DFT results

Li1 O12 P4 Rh1 (space group C2/c, monoclinic) by r2SCAN => computed minimum direct band gap 2.15 eV